Calculated properties

[PBEsol] PbMoSe4 (I41/a): GH = 8.25 GPa, isotropic Young's modulus in the Voigt–Reuss–Hill (VRH) scheme = 23.07 GPa, c11 = 59.93 GPa, c12 = 35.26 GPa, c13 = 30.75 GPa, c33 = 38.39 GPa
[r²SCAN] Rb3NbS2Te2 (Fmm2): GH = 5.99 GPa, isotropic Young's modulus in the Voigt–Reuss–Hill (VRH) scheme = 15.68 GPa, ν_VRH = 0.308, aggregate compressional wave velocity VP = 2.467 km s⁻¹, transverse wave speed cT in a polycrystalline solid = 1.300 km s⁻¹, Debye characteristic temperature from elastic data = 127.5 K
[r²SCAN] Fe2NiAlC (P4/mmm) (remark: doubtful): GH = 81.01 GPa, isotropic Young's modulus in the Voigt–Reuss–Hill (VRH) scheme = 211.6 GPa, c11 = 357.6 GPa, c12 = 102.7 GPa, c13 = 91.17 GPa, c33 = 353.2 GPa
[SevenNet-0 (machine-learned potential)] La5YAs6 (C2/m): GH = 27.29 GPa, isotropic Young's modulus in the Voigt–Reuss–Hill (VRH) scheme = 71.68 GPa, ν_VRH = 0.313, aggregate compressional wave velocity VP = 4.107 km s⁻¹, transverse wave speed cT in a polycrystalline solid = 2.141 km s⁻¹, Debye characteristic temperature from elastic data = 233.1 K
[PET-OMat-S (machine-learned potential)] HgCuSSe (P3m1): GH = 12.77 GPa, isotropic Young's modulus in the Voigt–Reuss–Hill (VRH) scheme = 35.64 GPa, c11 = 71.92 GPa, c12 = 47.76 GPa, c13 = 43.98 GPa, c33 = 95.64 GPa
[rigid-ion Morse (force field)] SrCaTi2SnO8 (Cm) (remark: doubtful: the cell is unstable against strain in DFT): GH = 39.77 GPa, isotropic Young's modulus in the Voigt–Reuss–Hill (VRH) scheme = 106.7 GPa, ν_VRH = 0.341, aggregate compressional wave velocity VP = 6.145 km s⁻¹, transverse wave speed cT in a polycrystalline solid = 3.016 km s⁻¹, Debye characteristic temperature from elastic data = 421.1 K
[PET-OMAD-S (machine-learned potential)] CuGa2Te4 (I-42m), initial structure: I-42m: GH = 15.19 GPa, isotropic Young's modulus in the Voigt–Reuss–Hill (VRH) scheme = 39.88 GPa, c11 = 52.60 GPa, c12 = 30.55 GPa, c13 = 28.17 GPa, c33 = 42.55 GPa
[EAM (force field)] Pt2Co3 (P-3m1): GH = 32.91 GPa, isotropic Young's modulus in the Voigt–Reuss–Hill (VRH) scheme = 93.96 GPa, c11 = 276.4 GPa, c12 = 217.8 GPa, c13 = 164.7 GPa, c33 = 297.6 GPa
[PET-MAD-S 1.6 (machine-learned potential)] ordered Zr0.5Ti0.5GeTe (P4mm): GH = 47.30 GPa, isotropic Young's modulus in the Voigt–Reuss–Hill (VRH) scheme = 116.8 GPa, c11 = 148.9 GPa, c12 = 45.80 GPa, c13 = 59.33 GPa, c33 = 72.21 GPa
[PBEsol] elpasolite Cs2NaInF6: GH = 20.17 GPa, isotropic Young's modulus in the Voigt–Reuss–Hill (VRH) scheme = 51.34 GPa, c11 = 62.11 GPa, c12 = 25.37 GPa, c44 = 21.48 GPa
[EAM (force field)] Ni3Cu2Al (C2/m) (remark: doubtful: the cell is unstable against strain in DFT): GH = 24.97 GPa, isotropic Young's modulus in the Voigt–Reuss–Hill (VRH) scheme = 69.23 GPa, c11 = 184.5 GPa, c12 = 74.38 GPa, c13 = 47.51 GPa, c33 = 206.6 GPa
[SOGGA] magnesium gallium selenide (P-42m): GH = 18.97 GPa, isotropic Young's modulus in the Voigt–Reuss–Hill (VRH) scheme = 49.31 GPa, c11 = 62.94 GPa, c12 = 46.96 GPa, c13 = 27.55 GPa
[rVV10] C6H6Br2N2O (P-1): GH = 7.22 GPa, isotropic Young's modulus in the Voigt–Reuss–Hill (VRH) scheme = 19.04 GPa, ν_VRH = 0.318
[PBEsol] Ba2InRh3O8 (R3m): GH = 22.75 GPa, isotropic Young's modulus in the Voigt–Reuss–Hill (VRH) scheme = 64.25 GPa, c11 = 206.5 GPa, c12 = 101.0 GPa, c13 = 74.42 GPa, c33 = 188.2 GPa
[EAM (force field)] MoNi8 (I4/mmm): GH = 69.29 GPa, isotropic Young's modulus in the Voigt–Reuss–Hill (VRH) scheme = 183.0 GPa, c11 = 299.5 GPa, c12 = 63.90 GPa, c13 = 152.1 GPa, c33 = 197.7 GPa
[PET-OMat-S (machine-learned potential)] ZrHfCu (P4/mmm): GH = 48.22 GPa, isotropic Young's modulus in the Voigt–Reuss–Hill (VRH) scheme = 126.0 GPa, E − E(P4/nmm) = 0.31 meV/atom, ν_VRH = 0.306, aggregate compressional wave velocity VP = 4.223 km s⁻¹, transverse wave speed cT in a polycrystalline solid = 2.233 km s⁻¹
[PET-OMat-S (machine-learned potential)] Mo2Ru3Cu2Rh (Amm2): GH = 88.78 GPa, isotropic Young's modulus in the Voigt–Reuss–Hill (VRH) scheme = 237.4 GPa, ν_VRH = 0.337, aggregate compressional wave velocity VP = 5.754 km s⁻¹, transverse wave speed cT in a polycrystalline solid = 2.853 km s⁻¹, Debye characteristic temperature from elastic data = 397.5 K
[PBEsol] GaPS2Se2 (P1): GH = 15.41 GPa, isotropic Young's modulus in the Voigt–Reuss–Hill (VRH) scheme = 37.70 GPa, ν_VRH = 0.223, aggregate compressional wave velocity VP = 3.388 km s⁻¹, transverse wave speed cT in a polycrystalline solid = 2.023 km s⁻¹
[PBEsol] RbFeF6 (R-3), cell parameters taken from KFeF6: GH = 10.87 GPa, isotropic Young's modulus in the Voigt–Reuss–Hill (VRH) scheme = 28.52 GPa, c11 = 43.79 GPa, c12 = 15.92 GPa, c13 = 11.07 GPa, c33 = 66.22 GPa
[PET-OMat-S (machine-learned potential)] VWB2 (Amm2): GH = 208.3 GPa, isotropic Young's modulus in the Voigt–Reuss–Hill (VRH) scheme = 505.8 GPa, ν_VRH = 0.214, aggregate compressional wave velocity VP = 7.256 km s⁻¹, transverse wave speed cT in a polycrystalline solid = 4.377 km s⁻¹, Debye characteristic temperature from elastic data = 673.6 K
[PET-OMat-S (machine-learned potential)] RhRu6Pt (P-6m2), cell parameters taken from RhCo6Pt: GH = 266.0 GPa, isotropic Young's modulus in the Voigt–Reuss–Hill (VRH) scheme = 699.7 GPa, c11 = 1012 GPa, c12 = 446.3 GPa, c13 = 409.9 GPa, c33 = 1128 GPa